Simulation summary

Q: What does r2SCAN+U give for CdVO3 (Imma)?
A: The cell volume (Z = 4) is 266.8 Å³.

Q: What does EAM (force field) give for MoNi3 (Pm-3m)?
A: The cell volume is 47.20 Å³ and the number of formula units Z is 1.

Task: estimate the DFT-r2SCAN result for lanthanum nickel tin hydride (LaNiSnH2) (#194).
Answer: cell volume (10 atoms) 148.3 Å³ and volume per atom 14.83 Å³

Q: What does DFT-PBEsol give for B2 LiHg?
A: The cell volume (Z = 1) is 35.07 Å³.

Task: estimate the DFT (LDA) result for baddeleyite-type TiO2 (P21/c).
Answer: cell volume 111.5 Å³ and number of formula units Z 4

Q: What does MACE-MPA-0 (machine-learned potential) give for aluminum indium gallium arsenide (AlIn2Ga3As6) (#8)?
A: The cell volume is 613.8 Å³ and the number of formula units Z is 2.

Q: What does MACE-MPA-0 (machine-learned potential) give for wüstite (FeO)?
A: The cell volume (Z = 4) is 88.84 Å³.

Task: estimate the r2SCAN+rVV10 result for hexagonal P4O10 (#161).
Answer: cell volume (hexagonal axes, 84 atoms) 1142 Å³

Q: What does DFT-r2SCAN give for potassium lithium selenide (KLiSe) (#129)?
A: The cell volume (6 atoms) is 146.3 Å³.

Q: What does DFT-PBEsol give for ordered Ga0.5Al0.5N (#166)?
A: The cell volume (hexagonal axes) is 212.6 Å³ and the number of atoms in the cell is 24.

Q: What does DFT-PBE give for thortveitite-type Sc2Ge2O7?
A: The cell volume (Z = 2) is 282.4 Å³.

Task: estimate the DFT-r2SCAN result for Mg5CdSSe5 (#157).
Answer: cell volume (Z = 1) 311.9 Å³ and volume per atom 25.99 Å³

Task: estimate the HISS result for Ba2HgCu (R3m).
Answer: cell volume (hexagonal axes) 503.0 Å³ and number of formula units Z 3

Q: What does MACE-MPA-0 (machine-learned potential) give for intermetallic Ta2WCo9 (#160)?
A: The cell volume (hexagonal axes) is 431.8 Å³ and the number of formula units Z is 3.

Task: estimate the HSEsol result for alpha-quartz GeO2 (#152).
Answer: cell volume (Z = 3) 122.0 Å³

Task: estimate the DFT-r2SCAN result for Ag3Zn (Pm-3m).
Answer: cell volume (4 atoms) 65.88 Å³

Task: estimate the BLYP result for ordered Mg0.25Cd0.75O (#156).
Answer: cell volume 131.2 Å³ and number of atoms in the cell 8

Task: estimate the MACE-MPA-0+D3(BJ) (machine-learned potential) result for ordered Mg0.4Zn0.6Se0.6S0.4 (#8).
Answer: cell volume 453.2 Å³ and number of atoms in the cell 20

Q: What does r2SCAN+rVV10 give for copper ruthenium telluride (Cu2RuTe3) (#166)?
A: The cell volume (hexagonal axes) is 360.7 Å³ and the number of atoms in the cell is 18.

Task: estimate the DFT-r2SCAN result for HfCoSn (P-62m).
Answer: cell volume 155.1 Å³ and number of formula units Z 3

Q: What does MACE-MPA-0 (machine-learned potential) give for ZrSiO4 (#3)?
A: The cell volume is 348.6 Å³ and the number of atoms in the cell is 18.

Q: What does DFT-r2SCAN give for Ba4Tb8Rh14Ir9 (P2/m)?
A: The cell volume (Z = 1) is 669.2 Å³ and the volume per atom is 19.12 Å³.

Q: What does DFT-r2SCAN give for Nb4InC2As (#187)?
A: The cell volume (8 atoms) is 121.1 Å³.

Task: estimate the AM05 result for thallium silver selenide (TlAgSe2) (#162).
Answer: cell volume (Z = 6) 665.0 Å³

Q: What does DFT-r2SCAN give for thallium copper oxide (TlCu3O2) (#164)?
A: The cell volume (Z = 1) is 96.96 Å³.

Q: What does DFT-r2SCAN give for Ti4WC4N (#166)?
A: The cell volume (hexagonal axes) is 300.9 Å³, the number of formula units Z is 3 and the volume per atom is 10.03 Å³.

Q: What does DFT-r2SCAN give for titanium oxide (Ti2O3) (#71)?
A: The cell volume (Z = 2) is 105.0 Å³ and the volume per atom is 10.50 Å³.

Q: What does DFT-r2SCAN give for gadolinium uranium oxide (Gd2UO6) (#71)?
A: The cell volume is 231.8 Å³, the number of formula units Z is 2 and the volume per atom is 12.88 Å³.

Task: estimate the DFT-r2SCAN result for intermetallic SrMgAu5 (#119).
Answer: cell volume (Z = 2) 282.5 Å³ and volume per atom 20.18 Å³

Task: estimate the DFT-r2SCAN result for Y3GaSe2 (Immm).
Answer: cell volume 295.7 Å³ and number of formula units Z 2

Task: estimate the DFT-r2SCAN result for Pb4SnS4Se (#44).
Answer: cell volume 536.4 Å³ and number of atoms in the cell 20

Q: What does SevenNet-l3i5 (machine-learned potential) give for intermetallic Re5Al (#65)?
A: The cell volume (12 atoms) is 180.2 Å³.